{"compound": "Cr2NaO8Rb3", "space_group": "P-3m1", "method": "r2SCAN meta-GGA", "effective mass of electrons [m0]": 8.00}
{"compound": "Ca8Mg2Pt", "space_group": "C2/m", "method": "r2SCAN meta-GGA", "platinum 5d occupation number per atom": 9.5, "centre of gravity of the occupied Pt 5d states with respect to the Fermi energy [eV]": -3.07}
{"compound": "C8H8BrClO", "space_group": "P21/c", "method": "r²SCAN+rVV10 shifted to the HSE06 gap", "photon energy hν at the 1 per micron onset of direct absorption [eV]": 4.66, "calculated E_onset − Eg [eV]": 0.26, "photon energy hν at the 10 per micron onset of direct absorption [eV]": 4.82, "coefficient of direct absorption for 589 nm light [per μm]": 0.00, "ideal solar conversion efficiency of a 0.5 micron thick PV cell without phonon-assisted absorption [%]": 0.0}
{"compound": "IrRhSc2", "space_group": "P4/mmm", "method": "r2SCAN meta-GGA", "ħω_p [eV]": 3.50, "root-mean-square Fermi velocity [×10⁵ m/s]": 5.58, "product of resistivity and mean free path [×10⁻¹⁶ Ω m²]": 25.2, "minimum plasma energy ħω_p [eV]": 3.33, "highest plasma frequency ωp in any direction [eV]": 3.83, "resistivity–mean free path product along the best axis [×10⁻¹⁶ Ω m²]": 21.1}
{"compound": "amorphous Hf0.7Si0.3O2 on InGaAs2", "method": "dielectric-dependent PBE0", "remark": "a learned potential made the glass; this method failed its lab check", "calculated insulator band gap [eV]": 6.901}
{"compound": "Al2CoCuRu2Ti2", "space_group": "P-4m2", "method": "DFT-LDA", "average volume per atom [Å3/atom]": 12.8}
{"compound": "CuVO(SeO3)2", "space_group": "P21/c", "method": "r²SCAN+rVV10", "total magnetic moment per atom [μB per atom]": 0.00}
{"compound": "Li3Se6Tb2Tm", "space_group": "C2/m", "method": "r2SCAN meta-GGA", "electron effective mass along a [m0]": 0.41, "conduction-band effective mass along b [m0]": 0.41, "me* (⊥ ab) [m0]": 0.54}